DFT results

compound & symmetry & system & theory & remark & result \\
\hline
yttrium iron gallium carbide (YFe₂Ga₂C) & P4/mmm, #123 & Lu atom occupying an Y lattice site (Lu_Y), 1 in every 4 substituted & HSE06 & doubtful: it includes the strain energy of another functional's geometry & substitution energy 0.23 eV \\
Cd2SnGeP4 & I-4 & - & perturbation theory (r²SCAN) & - & electronic permittivity, as AMSET was given it 10.7 \\
Pd2CuAu4 & C2/m & - & r2SCAN & - & electrons per atom (filled shells, Pd 4d) 9.5; band centre from the Fermi level (filled shells, Pd 4d) -2.29 eV; electrons per atom (filled shells, Cu 3d) 9.8; band centre from the Fermi level (filled shells, Cu 3d) -2.16 eV; electrons per atom (filled shells, Au 5d) 9.7; band centre from the Fermi level (filled shells, Au 5d) -4.29 eV \\
potassium chromium selenide (K₂CrSe₃) & C2/c, #15 & - & HSE06 & - & calculated band gap 0.46 eV \\
rubidium calcium chloride (RbCa₂Cl₅) & Immm, #71 & sheared by +3.6% between the [010] and [100] axes & HSE06+BSE & - & binding energy of the lowest direct exciton 0.774 eV; energy of the lowest bright exciton 5.369 eV; refractive index at 589 nm with excitons 1.808 \\
BiAgCs₂Cl₆ double perovskite & - & - & vdW-DF3-opt2 & - & bulk modulus 30 GPa \\
Ag₂SrGeSi & I4mm, #107 & - & r2SCAN & - & energy of formation -0.34 eV/atom \\
SnSb₂Te₄ & R3̄m, #166 & Tl atom occupying a Sn lattice site (Tl_Sn), 1 in every 4 substituted & rVV10 & - & substitution energy 0.20 eV \\
Ca2GeO4 & Pnma & O vacancy, site 8d at 0.16 0.54 0.28, in the growth that favours it most & r²SCAN with HSE06 band edges & further charges may be stable & formation energy with Fermi level in mid gap 0.99 eV \\
hafnium tantalum silicide (Hf₂TaSi₆) & C222, #21 & - & HSE06 & - & density of states within about 0.2 eV of the Fermi level 0.214 states/eV per atom \\
chalcopyrite CuBS₂ & - & - & PET-OMAD-S (machine-learned potential) & - & elastic constant C44 78.93 GPa; Poisson's ratio (Hill average) 0.279; longitudinal speed of sound in a polycrystal 7.022 km/s; transverse speed of sound in a polycrystal 3.891 km/s; elastic Debye temperature 538.6 K \\
barium indium oxide (Ba₄InO) & I4₁/a, #88 & - & HSE06 & - & calculated band gap 0.00 eV \\